DFT results

Na₅AuO₂Se (space group P4/mmm) was studied in r2SCAN, where its oxygen electric field gradient (Vzz) equals 10.3 ×10²¹ V/m², its η of the EFG at O equals 0.00, its O quadrupolar coupling constant CQ (absolute value) equals 6.38 MHz, its highest O NQR frequency equals 1.91 MHz, its selenium electric field gradient (Vzz) equals 2.89 ×10²¹ V/m² and its η of the EFG at Se equals 0.00. Within r2SCAN, CrFeNi2 (space group I-4m2) is found to have a chromium electric field gradient (Vzz) of -0.77 ×10²¹ V/m², a η of the EFG at Cr of 0.00, a Cr quadrupolar coupling constant CQ (absolute value) of 2.79 MHz, a highest Cr NQR frequency of 1.39 MHz, an iron electric field gradient (Vzz) of -1.15 ×10²¹ V/m² and a η of the EFG at Fe of 0.00. CoAl₃ (space group P6₃/mmc) was studied in r2SCAN, where its cobalt electric field gradient (Vzz) equals 3.11 ×10²¹ V/m², its η of the EFG at Co equals 0.00, its Co quadrupolar coupling constant CQ (absolute value) equals 31.6 MHz and its highest Co NQR frequency equals 6.78 MHz. Rb₄NaNp₃S₈ (space group R-3m) was studied in r2SCAN+rVV10, where its sodium electric field gradient (Vzz) equals 0.36 ×10²¹ V/m², its Na quadrupolar coupling constant CQ (absolute value) equals 0.902 MHz and its highest Na NQR frequency equals 0.454 MHz.